Simulation summary

Mg2VIr3 [Cmmm] | r2SCAN | bulk modulus 189 GPa
CsTi2Br7 [P21/m] | r²SCAN+U+rVV10 | energy above hull 0.0 meV/atom | density 4.23 g/cm³
Li2B6O9F2 [Cc] | r2SCAN (remark: without LO-TO splitting) | highest zone-center phonon frequency 1567 cm-1
CaScBO4 [P2_1/m] | HSE06 | calculated least direct gap 5.54 eV | calculated band gap with spin-orbit coupling 5.38 eV
TbRuB2 [Pnma] | r2SCAN | states at the Fermi level per eV per atom of its element (Tb 5d) 0.43 | states at the Fermi level per eV per atom of its element (Ru 4d) 1.33 | states at the Fermi level per eV per atom of its element (B 2p) 0.33
Tm3Co11B4 [P6/mmm] | r2SCAN | field gradient Vzz (B) -0.30 ×10²¹ V/m² | field gradient's asymmetry (B) 0.00 | quadrupole coupling size (B) 0.294 MHz | highest NQR line (B) 0.147 MHz
HfNb3B4 [Pmm2] | r2SCAN | nearest neighbours (B–B) 1.87 Å | nearest neighbours (Nb–B) 2.41 Å | nearest neighbours (Hf–B) 2.46 Å
Ho2Ni2In [Cmmm] | r2SCAN | shear modulus 40.5 GPa | Young's modulus 105 GPa | Poisson ratio 0.30 | density 9.43 g/cm³ | hydrostatic bulk modulus 87.1 GPa | universal anisotropy index 0.85
La2PdCu3Sn4 [P-4m2] | r2SCAN | density 7.99 g/cm³
zircon-type europium vanadate | revPBE+D3 | net magnetic moment 1.00 μB/atom
MgZn2F6 [P4_2/mnm], electrons | r²SCAN + SOC | Seebeck coefficient at 900 K (doping 1e+18 per cm³) -546 μV/K | Seebeck coefficient at 900 K (doping 1e+19 per cm³) -350 μV/K | Seebeck coefficient at 900 K (doping 1e+20 per cm³) -166 μV/K
LiSnAs [R-3m] | HSE06 | calculated band gap 0.00 eV